Mg2Al4Ge5O18 in Cccm by r²SCAN => volume 15 Å³ per atom
perovskite NdCrO3 by r²SCAN+U => E_f -3.2 eV/atom
tetragonal LaMg2InGa in I4mm by r²SCAN => absolute value of the nuclear quadrupole coupling constant of magnesium 3.42 MHz, highest ν_NQR(Mg) 1.01 MHz, indium electric field gradient (V_zz) -0.16 ×10²¹ V/m², η_Q(In) 0.00, absolute value of the nuclear quadrupole coupling constant of indium 3.02 MHz, highest ν_NQR(In) 0.503 MHz
monoclinic SrMgSn2Se4 in P2/m by r²SCAN+rVV10 => C11 92.3 GPa, C12 31.1 GPa, C13 41.5 GPa, C22 89.0 GPa, C23 41.0 GPa, C33 82.8 GPa
rhombohedral Mn3FeSe6 in R3 by r²SCAN => ħω_p 2.15 eV, rms band velocity at the Fermi level 3.30 ×10⁵ m/s, resistivity–mean free path product (ρλ) 37.4 ×10⁻¹⁶ Ω m², plasma frequency along the direction where it is lowest 1.97 eV, highest plasma frequency ω_p in any direction 2.45 eV, ρλ product along the best axis 29.6 ×10⁻¹⁶ Ω m²
InSbS3 (001) on MoO3 (100) by r²SCAN+rVV10 => work of separation W_sep 0.19 J/m^2, minimum atom–atom distance between film and substrate 3.10 angstrom, dipole-induced potential shift at the interface -0.57 eV
C14H9ClN2 in P21 by r²SCAN+rVV10 => minimum C–H interatomic distance 1.08 angstrom, minimum C–N interatomic distance 1.31 angstrom, C–C nearest-neighbor distance 1.37 angstrom, minimum C–Cl interatomic distance 1.73 angstrom
orthorhombic ScHfNi10 in Pmmm by r²SCAN => total spin moment M_spin with spin–orbit coupling (SOC) 3.39 μB per formula unit
monoclinic MnScO3 in P21/c by r²SCAN+U and HSE06 => static dielectric constant 25
triclinic KEu(SO4)F in P-1 by r²SCAN => electron DOS effective mass 0.35 mₑ, CB effective density of states at room temperature 5.2e+18 cm⁻³, energy distance to the next-lowest conduction band with the same spin orientation 1.14 eV, E_CBM(opposite spin) − E_CBM 0.21 eV, m_h* (DOS) 32 mₑ, 300 K effective density of valence-band states N_V 4.5e+21 cm⁻³
monoclinic C10H14O4 in C2 by HSE06 => theoretical energy gap 7.6 eV
hexagonal TaRhGa in P-62m by phonons alone in PBEsol, at 300 K => electron mean free path λ (300 K) 3.3 nm
cubic Hf4Fe7Si6 in Im-3m by r²SCAN => total spin moment M_spin with spin–orbit coupling (SOC) 5.35 μB per formula unit
BaAg2GaAl in Imm2 by r²SCAN => DOS(E_F) 0.33 per eV per atom
β-TeO2 in Pbca, neutral Te vacancy, Te-rich by r²SCAN+rVV10 => unrelaxed formation energy E_f 9.35 eV, change in net magnetic moment 2 Bohr magnetons
rhombohedral PdSe in R-3m by r²SCAN => shear modulus μ 17 GPa, tensile modulus 46 GPa
monoclinic ScNbSe4 in P2/c by r²SCAN+rVV10 => ρ 5.24 g/cm³, signed distance to the hull of all other phases (positive above) 59 meV per atom, E_coh 4.92 eV/atom
rhombohedral LaMg3Bi3 in R-3, holes by HSE06 + SOC => (PF/τ)_max (300 K) 4.4 ×10¹⁰ W/(m K² s), (PF/τ)_max (600 K) 11 ×10¹⁰ W/(m K² s), (PF/τ)_max (900 K) 20 ×10¹⁰ W/(m K² s)
orthorhombic CsGaH2 in Pnma by r²SCAN => ratio of bulk modulus to shear modulus 1.52, longitudinal wave velocity 2.80 km s⁻¹, v_t 1.66 km s⁻¹, average speed of sound 1.84 km s⁻¹, Θ_D 194 K, κ_L,min 0.43 W/m-K
monoclinic Cs2Li2UTe4 in C2/m by r²SCAN+rVV10 => U spin moment magnitude (with SOC) 2.01 Bohr magnetons
rhombohedral Th2Zn17 in R-3m by r²SCAN => 400–700 nm absorption cross section per volume of a sphere in water in the small-particle limit 10 μm²/μm³, 700–1350 nm absorption cross section per volume of a sphere in water in the small-particle limit 3.0 μm²/μm³
monoclinic YBiHgO4 in C2/m by r²SCAN shifted to the HSE06 gap => energy at which direct absorption first reaches 1 per micrometre 3.22 eV, theoretical absorption onset relative to the band gap 0.15 eV, energy at which direct absorption first reaches 10 per micrometre 3.85 eV, optical absorption coefficient for vertical transitions at a wavelength of 589 nm 0.00 per μm, ideal solar cell efficiency η (thickness L = 0.5 μm, direct absorption) 2.6 %
rock-salt MgO, N(O)-N(O) by HSE06 (remark: N_O–N_O(+4) may not be converged; N_O(+4) may not be converged) => E_b (E_F at the VBM, isolated defects minus complex) 2.78 eV
monoclinic CaC2N2Se2 in C2/c by PBEsol+D3(BJ) => E_f -0.3 eV/atom